First-principles data

Calculations on Cd3ZnTe4 (Pmm2) with r2SCAN yield a lowest zone-center optical phonon frequency (negative if imaginary) of 33.48 cm⁻¹.
With PET-MAD-S 1.6 (machine-learned potential), we obtain for ordered AgIn$_{0.5}$Ga$_{0.5}$SeTe (C2) a lowest zone-center optical phonon frequency (negative if imaginary) of 25.45 cm⁻¹.